Simulation summary

crystal; space group; system; functional; remark; result
Sr2Pt; No. 225; -; r2SCAN; -; states at the Fermi level 0.10 per eV per atom
Ca3Pd7P2; Cmmm; -; r2SCAN; metallic, and in good metals electrons carry most of the heat; "bulk over shear modulus 3.18; longitudinal sound speed 4.60 km/s; transverse sound speed 2.16 km/s; mean sound speed 2.43 km/s; Debye temperature 277 K; minimum lattice thermal conductivity 0.72 W/(m K)"
LaCrO3(100) with a Fe(110) overlayer; -; -; r2SCAN+rVV10; -; "shortest distance across 1.90 Å; interface dipole 1.59 eV"
HfZrO4; Pc; interstitial H, an ordered alloy; HSE06; -; "metastable transition level above valence band (+1/0) 5.26 eV; metastable transition level below conduction band (+1/0) 0.32 eV; metastable transition level above valence band (0/-1) 2.76 eV; metastable transition level below conduction band (0/-1) 2.83 eV"